Formula, Space group, Case, Method, Frequency below which phonons contribute 50% of κ_L in 100 nm grains [cm^-1], Frequency below which phonons contribute 90% of κ_L in 100 nm grains [cm^-1]
SnGe2Si, I-42d, for T = 600 K, r²SCAN, 65, 163
β-NiUO4, -, for T = 300 K, r²SCAN+U, 85, 380
Sr4MgSi2N6, Fddd, for T = 600 K, r²SCAN, 127, 388
Tb3GaO6 (terbium gallium oxide), Cmc21, for T = 600 K, r²SCAN, 59, 190
AgIn3Sb2Te2, P-4m2, at 300 K, r²SCAN+rVV10, 39, 82
CoFeTa4O12 (cobalt iron tantalum oxide), Cmmm, for T = 600 K, r²SCAN+U, 88, 331
K2Co(H2P2O7)2·2H2O, P-1, for T = 300 K, r²SCAN+U, 47, 242
AgAlGeSe4, I-4, for T = 600 K, r²SCAN+rVV10, 33, 82